Calculated properties

Co₃IrNi₂ (P2/m); LDA (VWN) (remark: another spin order may be lower); magnetic moment 6.33 μB per formula unit
Eu₄SeTe₃ (R-3m); DFT (PBEsol) (remark: another spin order may be lower); magnetic moment 27.90 μB per formula unit
NaCrTe₂ (R-3m); DFT (PBE); magnetic moment 0.00 μB per formula unit
KNaSO₄ (P3m1); r2SCAN meta-GGA; magnetic moment 0.00 μB per formula unit
Ti2MnFe (P4/mmm); r2SCAN meta-GGA (remark: doubtful); magnetic moment 0.83 μB per formula unit
FeSb₂Se₄ (C2/m); r²SCAN+rVV10; magnetic moment 0.00 μB per formula unit
IrOF₂ (C2/c); r2SCAN meta-GGA (remark: the magnetic order is undecided); magnetic moment 0.17 μB per formula unit
Nb₄N₅ (Immm); r2SCAN meta-GGA; magnetic moment 0.00 μB per formula unit
ScRu₃Au (P2₁/c); r2SCAN meta-GGA; magnetic moment 0.00 μB per formula unit
Pb₇HgAl₁₆Se₁₆S₁₆ (P2); HSEsol; magnetic moment 0.00 μB per formula unit
TiCrNb₂C₄ (C2/m); DFT (PBEsol) (remark: another spin order may be lower); magnetic moment 1.55 μB per formula unit
RuTcBr2Cl4 (C2/m); r²SCAN+rVV10; magnetic moment 0.00 μB per formula unit
Co₆Al₅Si (Cmmm); r2SCAN meta-GGA; magnetic moment 0.00 μB per formula unit
CaCu₄Sn (F-43m); DFT (PBEsol); magnetic moment 0.00 μB per formula unit
perovskite KUO₃; mTASK (remark: other calculations of this phase find no net moment); magnetic moment 1.0 μB per formula unit
SrCa(O2)2 (C2); r2SCAN meta-GGA; magnetic moment 0.00 μB per formula unit